HfScCo$_4$Si$_4$ [Cmmm, No. 65]
functional: PET-OMAD-S (machine-learned potential)
unit cell volume (Z = 2): 261.8 Å³

NbICl$_3$ [Immm, No. 71]
functional: r2SCAN+rVV10
cell volume: 566.0 Å³
number of atoms in the cell: 20

TaCu [P4/mmm, No. 123]
functional: PBE+rVV10L
volume of the unit cell: 30.01 Å³
number of formula units Z: 1
volume per atom: 15.00 Å³

Ti2S2SeTe [P3m1]
functional: DFT (LDA)
unit cell volume (6 atoms): 118.5 Å³
volume per atom: 19.76 Å³

cubic Laves phase YRh$_2$
functional: DFT-PBEsol
unit cell volume: 412.4 Å³
number of atoms in the cell: 24

HfSe3 [Cmcm]
functional: r2SCAN+D3(BJ)
unit cell volume (Z = 4): 381.1 Å³

Zn$_2$SSe [P3m1, No. 156]
functional: MACE-MPA-0 (machine-learned potential)
unit cell volume: 88.03 Å³
number of formula units Z: 1
volume per atom: 22.01 Å³

Ga$_4$GeSb$_2$Te [I$\bar{4}$2m, No. 121]
functional: DFT (r2SCAN)
unit-cell volume (16 atoms): 443.8 Å³

V$_2$In [I4/mmm, No. 139]
functional: PET-OMat-S (machine-learned potential)
unit cell volume (Z = 2): 97.51 Å³
volume per atom: 16.25 Å³

ZnBe3Se4 [I-42m]
functional: DFT (r2SCAN)
volume of the unit cell (16 atoms): 295.7 Å³

Sr$_2$Ag$_2$NiO$_2$Se$_2$ [I4/mmm, No. 139]
functional: DFT (r2SCAN)
cell volume (Z = 2): 325.8 Å³
volume per atom: 18.10 Å³

LuSb₂O₄Cl [P4/mmm, #123]
functional: DFT (r2SCAN)
unit cell volume: 122.7 Å³
number of atoms in the cell: 8
volume per atom: 15.34 Å³

tellurium(VI) oxide [Pnma, No. 62]
functional: SOGGA11
unit cell volume: 201.8 Å³
number of atoms in the cell: 16

Ti2Rh2GaAl [P-6m2]
functional: DFT (r2SCAN)
volume of the unit cell: 87.41 Å³
number of formula units Z: 1
volume per atom: 14.57 Å³

Be$_6$Hg$_2$MgZn$_3$Te$_{12}$ [Cm, No. 8]
functional: DFT (r2SCAN)
unit cell volume: 1296 Å³
number of atoms in the cell: 48
volume per atom: 27.01 Å³

klockmannite CuSe [P63/mmc]
functional: PBE+D3(BJ)
unit cell volume (12 atoms): 236.9 Å³
volume per atom: 19.74 Å³

Cu$_7$Sn [Fm$\bar{3}$m, No. 225]
functional: hybrid DFT (HSE06)
unit cell volume (32 atoms): 424.3 Å³
volume per atom: 13.26 Å³

ThMn$_2$Ge$_2$ [I4/mmm, No. 139]
functional: DFT (r2SCAN)
conventional cell volume: 188.9 Å³
number of atoms in the cell: 10

Ti$_2$TaNbNi$_4$Al$_8$ [Fmm2, No. 42]
functional: DFT-PBEsol
unit cell volume: 911.3 Å³
number of formula units Z: 4

Nb$_2$AsP [Cm, No. 8]
functional: DFT-PBEsol
conventional cell volume: 261.4 Å³
number of formula units Z: 4

NbW2MoS8 [P3m1]
functional: GFN1-xTB (tight binding)
cell volume V (12 atoms): 204.0 Å³

TlHgInCl$_2$ [P2$_1$/m, No. 11]
functional: r2SCAN+rVV10
conventional cell volume (Z = 2): 296.2 Å³
volume per atom: 29.62 Å³

NbRh [P4/mmm, No. 123]
functional: DFT-PBEsol
volume of the conventional unit cell: 30.64 Å³
number of formula units Z: 1

HfMo [Fd$\bar{3}$m, No. 227]
functional: SCAN+rVV10
cell volume: 281.5 Å³
number of atoms in the cell: 16